1. Mg2PtAg (Fm-3m): r2SCAN 400–700 nm absorption cross section per volume of a sphere in water in the small-particle limit 22 μm²/μm³, 700–1350 nm absorption cross section per volume of a sphere in water in the small-particle limit 1.7 μm²/μm³
2. CuFe2S3 (Pnma): PBEsol electronic density of states near the Fermi level (within about 0.4 eV) 0.691 states/eV per atom